{"formula": "Hf3Ag2In2", "sg": "C2/m", "xc": "DFT-r2SCAN", "states at Fermi level with spin-orbit coupling [per eV per atom]": 0.50}
{"formula": "YPdAl11", "sg": "C2/m", "xc": "DFT-r2SCAN", "mean Bader basin volume (Y) [Å³]": 16.8, "mean Bader basin volume (Pd) [Å³]": 27.9, "mean Bader basin volume (Al) [Å³]": 16.0}
{"formula": "SnMnF6", "sg": "No. 2", "xc": "r²SCAN+rVV10", "remark": "not the ground state; doubtful: it relaxed to a cell whose proportions differ from the given one's by over 8%", "magnetic moment [μB/atom]": 0.6}
{"formula": "GaCo4", "sg": "No. 87", "case": "-3.6% biaxial strain in the (001) plane, other dimensions held", "xc": "DFT-PBEsol", "density of states within about 0.2 eV of the Fermi level [states/eV per atom]": 1.311, "spin polarisation near the Fermi level [%]": -57.63, "largest spin moment on one atom [μB]": 1.199, "magnetocrystalline anisotropy (positive for an easy axis) [meV/atom]": 0.093, "magnetocrystalline anisotropy per volume (positive for an easy axis) [MJ/m³]": 1.487, "orbital moment of the most magnetic element [μB]": 0.057}
{"formula": "WBa3Rb5Sb3O16", "sg": "No. 1", "xc": "DFT-r2SCAN", "formation energy [eV/atom]": -2.2}
{"formula": "Ca2SiS4", "sg": "Pnma", "xc": "diffusion Monte Carlo on cohesion (with LDA's fixed nodes)", "cohesive energy by diffusion Monte Carlo [eV per atom]": 4.74}
{"formula": "Gd6Cs2N2Te7", "sg": "No. 12", "xc": "r²SCAN+rVV10", "rms displacement along one axis at 0 K (Cs) [Å]": 0.051, "rms displacement along one axis at 0 K (Gd) [Å]": 0.035, "rms displacement along one axis at 0 K (N) [Å]": 0.057, "rms displacement along one axis at 0 K (Te) [Å]": 0.041}
{"formula": "Zn3AuNiRhZr3", "sg": "No. 143", "xc": "DFT-PBEsol", "density of states within about 0.4 eV of the Fermi level [states/eV per atom]": 0.640}